Computed values

NdS3O11H in No. 14 by r2SCAN -> mean Bader charge on neodymium atoms 2.45 e, mean Bader charge on hydrogen atoms 0.68 e, mean Bader charge on sulfur atoms 4.06 e, mean Bader charge on oxygen atoms -1.39 e
Ni5Sc in No. 216 by r2SCAN -> mean Bader charge on scandium atoms 1.60 e, mean Bader charge on nickel atoms -0.32 e
CoYH4 in No. 63 by r2SCAN -> mean Bader charge on yttrium atoms 1.93 e, mean Bader charge on cobalt atoms 0.23 e, mean Bader charge on hydrogen atoms -0.54 e
SnAg2Ca3 in No. 123 by r2SCAN -> mean Bader charge on calcium atoms 1.34 e, mean Bader charge on silver atoms -1.30 e, mean Bader charge on tin atoms -1.40 e
Al3Ca in No. 194 by r2SCAN -> mean Bader charge on calcium atoms 1.29 e, mean Bader charge on aluminum atoms -0.43 e
NbVPt4 in Pmmm by r2SCAN -> mean Bader charge on niobium atoms 1.45 e, mean Bader charge on vanadium atoms 1.30 e, mean Bader charge on platinum atoms -0.69 e
AgPt2Pd4 in No. 166 by r2SCAN -> mean Bader charge on palladium atoms 0.02 e, mean Bader charge on platinum atoms -0.10 e, mean Bader charge on silver atoms 0.11 e
CoNi3Ba4S8 in No. 38 by r2SCAN -> mean Bader charge on barium atoms 1.49 e, mean Bader charge on nickel atoms 0.69 e, mean Bader charge on cobalt atoms 0.84 e, mean Bader charge on sulfur atoms -1.11 e
W2CrRh9 in P4/mmm by r2SCAN -> mean Bader charge on tungsten atoms 1.14 e, mean Bader charge on chromium atoms 0.99 e, mean Bader charge on rhodium atoms -0.36 e
Hg3Na6F14 in No. 143 by r2SCAN -> mean Bader charge on sodium atoms 0.91 e, mean Bader charge on mercury atoms 1.42 e, mean Bader charge on fluorine atoms -0.69 e
La2GaSbO7 in Imma by r2SCAN -> mean Bader charge on lanthanum atoms 2.16 e, mean Bader charge on gallium atoms 2.00 e, mean Bader charge on antimony atoms 3.04 e, mean Bader charge on oxygen atoms -1.34 e
Y2GeI2 in No. 166 by r2SCAN+rVV10 -> mean Bader charge on yttrium atoms 1.78 e, mean Bader charge on germanium atoms -2.13 e, mean Bader charge on iodine atoms -0.72 e
TiPbO3 in No. 14 by r2SCAN -> mean Bader charge on lead atoms 1.40 e, mean Bader charge on titanium atoms 2.29 e, mean Bader charge on oxygen atoms -1.23 e
Ra2PaF11 in Ibam by r2SCAN -> mean Bader charge on radium atoms 1.82 e, mean Bader charge on protactinium atoms 3.31 e, mean Bader charge on fluorine atoms -0.63 e
Rh7Ni2 in No. 162 by r2SCAN -> mean Bader charge on nickel atoms 0.25 e, mean Bader charge on rhodium atoms -0.07 e
In2PdCa8 in No. 12 by r2SCAN -> mean Bader charge on calcium atoms 1.18 e, mean Bader charge on palladium atoms -3.42 e, mean Bader charge on indium atoms -3.03 e
Pd6PtZn2 in P42/mnm by r2SCAN -> mean Bader charge on palladium atoms -0.13 e, mean Bader charge on platinum atoms -0.43 e, mean Bader charge on zinc atoms 0.61 e
Ba3ScTe5 in P63/mcm by r2SCAN+rVV10 -> mean Bader charge on barium atoms 1.38 e, mean Bader charge on scandium atoms 1.68 e, mean Bader charge on tellurium atoms -1.17 e
Mo4O11 in No. 1 by r2SCAN+U -> mean Bader charge on molybdenum atoms 2.78 e
Sn6Mg5Ca in No. 71 by r2SCAN -> mean Bader charge on calcium atoms 1.29 e, mean Bader charge on magnesium atoms 1.45 e, mean Bader charge on tin atoms -1.42 e
Au3CaBa in No. 63 by r2SCAN -> mean Bader charge on barium atoms 1.36 e, mean Bader charge on calcium atoms 1.42 e, mean Bader charge on gold atoms -0.93 e
CsBr2Cl6 in C2/c by r2SCAN+rVV10 -> mean Bader charge on cesium atoms 0.89 e, mean Bader charge on bromine atoms 0.16 e, mean Bader charge on chlorine atoms -0.20 e
BiRhPu in No. 62 by r2SCAN -> mean Bader charge on plutonium atoms 1.31 e, mean Bader charge on rhodium atoms -0.97 e, mean Bader charge on bismuth atoms -0.33 e
Sn2PtMg6 in No. 71 by r2SCAN -> mean Bader charge on magnesium atoms 1.49 e, mean Bader charge on platinum atoms -3.59 e, mean Bader charge on tin atoms -2.68 e